Simulation summary

With Boltzmann equation in r2SCAN, we obtain for OsPTe (P21/c) (temperature: 300) an average κL (r2SCAN, 300 K) of 32.6 W m-1 K-1, a worst-direction phonon thermal conductivity kph at 300 K (Boltzmann transport, r2SCAN) of 29.78 W m-1 K-1, a lattice thermal conductivity anisotropy ratio κ_max/κ_min at 300 K (BTE, r2SCAN) of 1.21, a mean fractional phonon linewidth at T = 300 K from r²SCAN Boltzmann transport calculations of 0.3 % and a coherence fraction κC/(κP + κC) at 300 K from r2SCAN BTE calculations of 0.0 %. With Boltzmann equation in r2SCAN, we obtain for ZrPtSn (F-43m) (temperature: 300) an average κL (r2SCAN, 300 K) of 16.5 W m-1 K-1. With Boltzmann equation in r2SCAN, we obtain for ThNiPb (F-43m, no. 216) (temperature: 300) an average κL (r2SCAN, 300 K) of 10.08 W m-1 K-1.